- CsCrSnS4 in Pm, no. 6: r2SCAN+rVV10 ⟨q_Bader⟩(Cs) 0.83 e, ⟨q_Bader⟩(Cr) 1.43 e, ⟨q_Bader⟩(Sn) 1.70 e, ⟨q_Bader⟩(S) -0.99 e
- InCrF5 in Immm, no. 71: r2SCAN+U shifted to the HSE06 gap refractive index in the long-wavelength limit 1.47, ε∞ 2.15, refractive index at a wavelength of 589 nm 1.48, double refraction at long wavelengths 0.006, birefringence at 589 nm 0.006, Abbe number 54
- Cs2NaYBr6 in R-3m, no. 166: r2SCAN+U, at the ground state's structure estimated depth of the Ce³⁺ 5d level below the conduction band edge 1.18 eV
- Pr5As4S(3 1 0) in I4/m, no. 87: r2SCAN meta-GGA surface energy γ 0.67 J m-2
- K2Zn(H2P2O7)2·2H2O in P-1, no. 2, Zn_{i}: r2SCAN with HSE06 band edges (remark: further charges may be stable) number of unpaired electrons in the +2 charge state 0.00, number of unpaired electrons in the +1 charge state 1, number of unpaired electrons in the 0 charge state 0.00
- Pt5Se4(001)/InSb(110) interface: r2SCAN+rVV10 with HSE06 band edges (remark: this method failed a lab check: a barrier's change between two metals on one substrate) Schottky barrier height for electrons 0.00 eV, Schottky barrier height for holes 0.09 eV
- Nb5Si2Sb in I4/mcm: r2SCAN meta-GGA ρλ along the worst axis 15.7 ×10⁻¹⁶ Ω m²
- Sc2Cr4Si3C3 in C2/c, no. 15: r2SCAN meta-GGA electron occupation of the 3d subshell per scandium atom 1.9, band center ε_3d − EF of occupied Sc states -3.04 eV, electron occupation of the 3d subshell per chromium atom 5.1, band center ε_3d − EF of occupied Cr states -2.69 eV, electron occupation of the 3p subshell per silicon atom 2.9, electron occupation of the 2p subshell per carbon atom 3.2
- 2H delafossite copper indium oxide, 600 K: r2SCAN meta-GGA frequency at 50% cumulative lattice thermal conductivity for 100 nm grains 77 cm⁻¹, frequency at 90% cumulative lattice thermal conductivity for 100 nm grains 190 cm⁻¹
- Sr2ZrRuO6 in Fm-3m: r2SCAN meta-GGA bulk elastic modulus 180 GPa
- AlCrSbO6 in P42nm, no. 102, 600 K: r2SCAN+U third-order force as a percentage of the second-order force for classical thermal displacements 18, percent 4-phonon contribution to τ⁻¹ of heat-carrying phonons 4, percentage of κ_lat carried by phonon coherences 10
- MgPt5Te in P4/mmm, no. 123: r2SCAN meta-GGA unscreened Drude plasma frequency ħω_p 2.40 eV, minimum unscreened plasma energy over polarizations 2.22 eV, position of the lowest plasmon resonance 20.66 eV, −ε1/ε2 at 633 nm 0.42, solar absorptance of an opaque sample 32 %, fraction of daylight transmitted by a 10-nm-thick film 15 %